DFT results

monoclinic molybdenum dioxide in P21/c, No. 14 by r2SCAN → unit cell volume (Z = 4) 131.4 Å³, volume per atom 10.95 Å³
BaInAmO4 (barium indium americium oxide) in P21/c, No. 14 by r2SCAN → unit cell volume (28 atoms) 443.5 Å³
InCu2Bi in Pmmn by HSE06 → unit-cell volume 161.5 Å³, number of atoms in the cell 8
corundum-type gallium(III) oxide by CHGNet 0.3.0 (machine-learned potential) → unit-cell volume (hexagonal axes, Z = 6) 300.9 Å³
LuAgSe2 (lutetium silver selenide) in R-3m, No. 166 by r2SCAN+rVV10 → volume of the conventional unit cell (hexagonal axes) 275.3 Å³, number of formula units Z 3
MgCdZn2O4 in P3m1 by MACE-MPA-0 (machine-learned potential) → conventional cell volume 107.3 Å³, number of formula units Z 1
Hf3Au4Si2 in P-62m by r2SCAN → unit cell volume 159.5 Å³, number of atoms in the cell 9, volume per atom 17.72 Å³
Th4N4Br3Cl in I4mm, No. 107 by r2SCAN → unit cell volume (24 atoms) 511.8 Å³
Cd3Hg2SSe4 in R3m, No. 160 by PBEsol → conventional cell volume (hexagonal axes) 830.9 Å³, number of formula units Z 3, volume per atom 27.70 Å³
B8P2As2Bi3Sb in Pm, No. 6 by HSE06 → unit cell volume 255.2 Å³, number of formula units Z 1, volume per atom 15.95 Å³
Li4NiF7 in F-43m by PBEsol → cell volume 568.7 Å³, number of formula units Z 4
Hf3Ru2Ir in P4/mmm by HSE06 → conventional cell volume 102.2 Å³, number of atoms in the cell 6, volume per atom 17.03 Å³
YFAt2 in Cm by r2SCAN+rVV10 → cell volume (Z = 2) 236.6 Å³
MnCo5Zn2 in I4/mmm by r2SCAN → cell volume V (16 atoms) 185.6 Å³
MgMnP (magnesium manganese phosphide) in P4/nmm, No. 129 by LDA (remark: doubtful: it relaxed to a cell whose proportions differ from the given one's by over 8%) → volume of the unit cell (6 atoms) 82.12 Å³
Ta-Nb-W-Ag compound TaNbWAg3 in Pm, No. 6 by SG4 → cell volume V (Z = 1) 99.11 Å³
Ga2SeS in Cm, No. 8 by r2SCAN+D3(BJ) → volume of the conventional unit cell 368.8 Å³, number of formula units Z 4
MgPb4S2Se3 in R3m, No. 160 by r2SCAN+rVV10 → volume of the conventional unit cell (hexagonal axes) 782.8 Å³, number of formula units Z 3
Pd-In compound Pd6In in R-3, No. 148 by GFN1-xTB (tight binding) → cell volume V (hexagonal axes) 338.3 Å³, number of formula units Z 3
HfH2Se2 in C2/m by SevenNet-0+D3(BJ) (machine-learned potential) (remark: doubtful: it relaxed to a cell whose proportions differ from the given one's by over 8%) → unit-cell volume 176.9 Å³, number of atoms in the cell 10
PrZn2N2 (praseodymium zinc nitride) in P-3m1, No. 164 by PBEsol → unit cell volume 65.65 Å³, number of atoms in the cell 5
Rb3K2CuAsP in R3m by PET-MAD-S 1.6 (machine-learned potential) → unit cell volume (hexagonal axes, 24 atoms) 757.8 Å³, volume per atom 31.57 Å³
InAlPSb in P3m1, No. 156 by BLYP → unit cell volume 119.1 Å³, number of formula units Z 1, volume per atom 29.78 Å³
SnSTe in P3m1 by rev-vdW-DF2 → unit-cell volume (9 atoms) 243.5 Å³
TaSiC2 in P3m1, No. 156 by PBEsol → cell volume V 48.67 Å³, number of formula units Z 1
BaSrRu2Te2O12 in C2, No. 5 by SevenNet-l3i5 (machine-learned potential) → volume of the unit cell 551.1 Å³, number of formula units Z 2
Nb-V-Mn compound Nb4V3Mn11 in P-3m1, No. 164 by r2SCAN → unit cell volume 251.1 Å³, number of formula units Z 1, volume per atom 13.95 Å³
W-Co-Pt compound W2CoPt5 in Amm2, No. 38 by PBEsol → conventional cell volume 232.1 Å³, number of atoms in the cell 16
RbAg3TeSe in P3m1, No. 156 by HSE06 → conventional cell volume (Z = 1) 215.9 Å³
NaLiS (sodium lithium sulfide) in F-43m, No. 216 by PBE+D3 → conventional cell volume 229.7 Å³, number of atoms in the cell 12
pyrite-type silica by PET-OMat-S (machine-learned potential) → cell volume V (12 atoms) 90.43 Å³
Te2SO9 in Cmmm by SevenNet-0 (machine-learned potential) → cell volume 322.8 Å³, number of atoms in the cell 24